Li₂CoCl₄ (P2/m) by r2SCAN+U -> energy separation to the next valence band of the same spin 0.05 eV
Sc₂BiS (R3̄m) by r²SCAN -> Fermi-level density of states g(EF) in the presence of SOC 0.54 per eV per atom
ordered Cd₀.₂₅Zn₀.₇₅S (Pmm2) by r²SCAN -> crystallographic density Dx 4.341 g/cc, mean distance to the closest neighbouring atom 2.360 Å, a 3.877 Å, cell parameter along the b axis 7.805 Å, lattice parameter c 5.521 Å, S-site bond length averaged over the 4 nearest neighbours 2.388 Å
YIrSn (P6̄2m) by r²SCAN -> absorption cross section per unit volume of a small sphere in water from 400 to 700 nm 11 μm²/μm³, absorption cross section per unit volume of a small sphere in water from 700 to 1350 nm 6.7 μm²/μm³
Na₄SnS₄ (P4̄2₁c), valence-band holes by r2SCAN + spin-orbit coupling -> peak relaxation-time-normalized power factor at room temperature 9.9 ×10¹⁰ W/(m K² s), peak relaxation-time-normalized power factor at 600 K 21 ×10¹⁰ W/(m K² s), peak relaxation-time-normalized power factor at 900 K 27 ×10¹⁰ W/(m K² s)
La₆Ge₂BiSe₃ (C2/m) by r2SCAN+rVV10 -> reflectance (λ = 450 nm) 34 %, reflectance (λ = 550 nm) 31 %, reflectance (λ = 633 nm) 31 %, reflectance (λ = 650 nm) 31 %
Tl₃TeCl (C2/m) by r2SCAN+rVV10 -> a 12.10 Å, cell parameter along the b axis 4.404 Å, lattice parameter c 13.09 Å, crystallographic density Dx 7.526 g/cc, mean distance to the closest neighbouring atom 3.129 Å, ∠(a, c) of the conventional cell 100.9 °
Mg2BN2Br (C2/c) by HSE -> calculated E_gap 4.61 eV